Computed values

Compound; Space group; Method; Result
Li3Mn2ZrSe6; C2/m; r2SCAN with spin–orbit coupling; "magnetic anisotropy constant 0.037 MJ/m³; magnetic anisotropy energy 0.028 meV per magnetic atom; spin magnetisation 0.44 T"
ZrMn3Pt12; #123; r2SCAN with spin–orbit coupling; "magnetic anisotropy constant -0.42 MJ/m³; magnetic anisotropy energy -0.21 meV per magnetic atom; spin magnetisation 0.66 T"
La3FeWO6S3; #176; r2SCAN with spin–orbit coupling; "magnetic anisotropy constant -0.11 MJ/m³; magnetic anisotropy energy -0.14 meV per magnetic atom"
TaFeB4; #191; r2SCAN with spin–orbit coupling; "magnetic anisotropy constant 0.36 MJ/m³; magnetic anisotropy energy 0.11 meV per magnetic atom"
CoNi6Rh; P4/mmm; r2SCAN with spin–orbit coupling; "magnetic anisotropy constant -0.76 MJ/m³; magnetic anisotropy energy -0.060 meV per magnetic atom; spin magnetisation 0.99 T"
LiNiCl4; #2; r2SCAN with spin–orbit coupling; "magnetic anisotropy constant 0.27 MJ/m³; magnetic anisotropy energy 0.20 meV per magnetic atom"
FeNiPt2; #123; r2SCAN with spin–orbit coupling; "magnetic anisotropy constant -2.54 MJ/m³; magnetic anisotropy energy -0.43 meV per magnetic atom; spin magnetisation 1.11 T"
Mn3GaC2; #194; r2SCAN with spin–orbit coupling; "magnetic anisotropy constant -0.66 MJ/m³; magnetic anisotropy energy -0.087 meV per magnetic atom"
Fe4Ir; #87; r2SCAN with spin–orbit coupling; "magnetic anisotropy constant -4.38 MJ/m³; magnetic anisotropy energy -0.43 meV per magnetic atom; spin magnetisation 2.25 T"